Calculated properties

crystal, space group, theory, strongest Raman line efficiency [×10⁻⁹ per cm per sr], total Raman efficiency [×10⁻⁹ per cm per sr]
IrFe7, Im-3m, DFT-r2SCAN, 0, 0